{"compound": "AgCa₂F₆", "space_group": "P4₂/mnm", "method": "r2SCAN", "magnetic moment [μB/formula unit]": 0.00}
{"compound": "Li₄Ni₂H₃P₄O₁₆", "space_group": "P1", "method": "r2SCAN+U", "net magnetic moment [μB per formula unit]": 0.00}
{"compound": "VIrO₄", "space_group": "I4₁md", "method": "r2SCAN", "total spin moment [μB/formula unit]": 0.00}
{"compound": "Cr3Al4", "space_group": "I4/mmm", "method": "optB86b-vdW", "remark": "other calculations of this phase find no net moment", "total spin moment per formula unit [μB]": 1.90}
{"compound": "SnGa₂Co₃", "space_group": "P-6m2", "method": "r2SCAN", "total magnetic moment [μB per formula unit]": 0.00}
{"compound": "Zr₂B₂C", "space_group": "R-3m", "method": "r2SCAN", "total spin moment per formula unit [μB]": 0.00}
{"compound": "CrHfAs2", "space_group": "P-3m1", "method": "r2SCAN+rVV10", "magnetic moment per formula unit [μB]": 0.00}
{"compound": "LaCa₂Na₄N₂", "space_group": "P-3m1", "method": "vdW-DF-cx", "net moment [μB/formula unit]": 0.00}
{"compound": "Be₁₂Cu₅Y₂", "space_group": "Cm", "method": "PBE", "net magnetic moment [μB/formula unit]": 0.00}
{"compound": "ThGe₂O₆", "space_group": "C2/m", "method": "HSE06", "net moment [μB/formula unit]": 0.00}
{"compound": "rock-salt MgS", "space_group": "Fm-3m", "method": "r2SCAN", "total spin moment per formula unit [μB]": 0.00}
{"compound": "IrPd5As", "space_group": "P4/mmm", "method": "PBEsol", "remark": "another spin order may be lower", "net magnetic moment [μB/formula unit]": 1.27}
{"compound": "ZnSiF₆", "space_group": "R-3", "method": "r2SCAN", "magnetic moment per formula unit [μB]": 0.00}
{"compound": "TcMnF₆", "space_group": "R-3", "method": "r2SCAN+U", "total magnetic moment [μB per formula unit]": 2.0}
{"compound": "CrRbSe₂", "space_group": "R-3m", "method": "HISS", "net magnetic moment per f.u. [μB]": 3.0}
{"compound": "Cs2Pb3S4", "space_group": "Ibam", "method": "PBE", "magnetic moment per formula unit [μB]": 0.00}
{"compound": "Co₃LaSr₃O₉", "space_group": "P-6m2", "method": "r2SCAN+U", "net moment [μB/formula unit]": 0.00}
{"compound": "BeZnSi₂O₆", "space_group": "R-3", "method": "r2SCAN+rVV10", "magnetic moment per formula unit [μB]": 0.00}
{"compound": "TiCo6Si3Ge3", "space_group": "P3m1", "method": "rSCAN", "remark": "another spin order may be lower", "magnetic moment [μB per formula unit]": 0.77}
{"compound": "CuAuNi₂", "space_group": "C2/m", "method": "r2SCAN", "remark": "another spin order may be lower", "net magnetic moment [μB per formula unit]": 1.24}
{"compound": "Pt₃Tc₂B₂", "space_group": "P-3m1", "method": "PBEsol", "magnetic moment [μB/formula unit]": 0.00}
{"compound": "MnCo2Ge", "space_group": "Fm-3m", "method": "rVV10", "total magnetic moment per formula unit [μB]": 5.00}
{"compound": "Hg24Cd7CoSe32", "space_group": "Cm", "method": "r2SCAN+rVV10", "remark": "the magnetic order is undecided", "net moment per formula unit [μB]": 2.97}
{"compound": "Pt₂RhIrO₈", "space_group": "Immm", "method": "PBE", "remark": "another spin order may be lower", "net magnetic moment [μB per formula unit]": 0.65}